We ran r2SCAN, of the electrons alone, at long wavelengths on zinc-blende BeS and found that its refractive index anisotropy (Δn) is 0.000 and its index of refraction (n) is 2.223.
We ran r2SCAN with HSE06 band edges on europium on the lanthanum site in LaSbO<sub>4</sub> in #14 and found that its emission linewidth at 300 K for hole capture by the -1 charge state is 0.51 eV.
We ran GW (G0W0@HSE06) on LaPdScSe<sub>3</sub> in #11 and found that its renormalisation factor Z at the valence-band maximum is 0.75 and its quasiparticle renormalization factor Z at the CBM is 0.77.
We ran r2SCAN+D4 on V<sub>2</sub>O<sub>5</sub> in #12 and found that its energy per unit area required to peel a layer from the bulk is 10.6 meV/Å².